{"compound": "In₇RuSb₈", "space_group": "No. 42", "system": "dopants on nearby sites", "method": "r²SCAN", "shortest distance between the two Ru atoms [Å]": 4.644}
{"compound": "Sc6RhAg5", "space_group": "Cmmm", "method": "r²SCAN", "volume [Å³/atom]": 19}
{"compound": "KAuO2", "space_group": "Pmmm", "system": "electrons", "method": "r2SCAN with spin–orbit coupling", "highest power factor over relaxation time (300 K) [×10¹⁰ W/(m K² s)]": 11, "highest power factor over relaxation time (600 K) [×10¹⁰ W/(m K² s)]": 34, "highest power factor over relaxation time (900 K) [×10¹⁰ W/(m K² s)]": 57}
{"compound": "Zr₄IrCu", "space_group": "No. 123", "method": "r²SCAN", "field gradient Vzz (Cu) [×10²¹ V/m²]": -3.70, "field gradient's asymmetry (Cu)": 0.00, "quadrupole coupling size (Cu) [MHz]": 19.7, "highest NQR line (Cu) [MHz]": 9.85}